Au2Pd3NiIn2 (space group Amm2)
functional: MACE-MPA-0 (machine-learned potential)
unit cell volume: 268.7 Å³
number of atoms in the cell: 16

Cu72AuSi23 (space group P-6m2)
functional: r2SCAN meta-GGA
conventional cell volume (96 atoms): 1123 Å³

Au2S3 (space group Fdd2)
functional: DFT (PBEsol)
volume of the conventional unit cell: 816.3 Å³
number of atoms in the cell: 40

La2Pt4Zn3Ag (space group C222)
functional: r2SCAN+D3(BJ)
cell volume: 389.0 Å³
number of atoms in the cell: 20
volume per atom: 19.45 Å³

xenotime-type LuPO4
functional: r2SCAN meta-GGA
cell volume V (Z = 4): 275.0 Å³

Cs2KCrF6 (space group Fm-3m)
functional: DFT (PBE)
cell volume V (40 atoms): 766.8 Å³

Ca3La3Rh3Pd2Pt (space group C2)
functional: DFT (PBEsol)
remark: doubtful: it relaxed to a cell whose proportions differ from the given one's by over 8%
unit-cell volume (24 atoms): 541.1 Å³
volume per atom: 22.55 Å³

anti-CdI2-type Ti2O (space group P-3m1)
functional: DFT (PBEsol)
cell volume: 35.71 Å³
number of atoms in the cell: 3
volume per atom: 11.90 Å³

ReRh2Pt (space group P4/mmm)
functional: r2SCAN meta-GGA
unit cell volume: 57.28 Å³
number of atoms in the cell: 4

Ra4Co3O10 (space group P2_1/c)
functional: r2SCAN meta-GGA
unit-cell volume (Z = 2): 494.0 Å³

TlCdZrF7 (space group Cmcm)
functional: r2SCAN meta-GGA
unit cell volume (Z = 4): 644.0 Å³
volume per atom: 16.10 Å³

X2-Y2SiO5 (space group C2/c)
functional: BLYP
cell volume V (64 atoms): 908.8 Å³
volume per atom: 14.20 Å³

MnZnTe2 (space group R3m)
functional: DFT-LDA
remark: not the ground state
unit cell volume (hexagonal axes): 341.9 Å³
number of formula units Z: 3
volume per atom: 28.49 Å³

Ba3W2N6 (space group I4/mmm)
functional: PET-MAD-S 1.6 (machine-learned potential)
unit cell volume: 363.5 Å³
number of atoms in the cell: 22

hexagonal diamond Si
functional: GFN1-xTB (tight binding)
unit cell volume: 88.11 Å³
number of atoms in the cell: 4

C15 NbCo2 (space group Fd-3m)
functional: HSE06 hybrid DFT
volume of the unit cell: 294.5 Å³
number of formula units Z: 8
volume per atom: 12.27 Å³

KGeIO6 (space group P312)
functional: HSE06 hybrid DFT
unit cell volume: 132.9 Å³
number of atoms in the cell: 9

Mg6LaTi (space group P4/mmm)
functional: TPSS
remark: not the ground state
unit cell volume (8 atoms): 187.6 Å³

Zn11Se10 (space group P-4m2)
functional: r2SCAN+rVV10
unit cell volume: 486.4 Å³
number of atoms in the cell: 21

BaSrZr2S6 (space group P-6m2)
functional: DFT (PBEsol)
unit cell volume: 239.6 Å³
number of formula units Z: 1

ZnBe2N2 (space group R3m)
functional: HSE06 hybrid DFT
unit-cell volume (hexagonal axes, Z = 3): 122.2 Å³

Pd8CuAs2 (space group Cm)
functional: r2SCAN meta-GGA
volume of the conventional unit cell (Z = 2): 333.3 Å³

GaAlP2 (space group I-42d)
functional: PET-OMat-S (machine-learned potential)
unit-cell volume: 334.1 Å³
number of formula units Z: 4

Eu2O2Cl (space group P-3m1)
functional: r2SCAN meta-GGA
volume of the conventional unit cell: 95.35 Å³
number of atoms in the cell: 5